First-principles data

| Formula | Space group | Case | Theory | Remark | top zone-centre optical mode [cm⁻¹] |
|---|---|---|---|---|---|
| Cu3VS2Te2 | Cmm2, no. 35 | - | r2SCAN | without LO-TO splitting | 433 |
| Mg3Cu3Sb4 (magnesium copper antimonide) | P-43m, no. 215 | - | PET-OMat-S (machine-learned potential) | without LO-TO splitting | 229 |
| CdSnO3 | P21/m | -2.25% uniaxial strain along [010] | PBEsol | without LO-TO splitting | 657 |
| LiGePSe | R3m | - | PBEsol | without LO-TO splitting | 433 |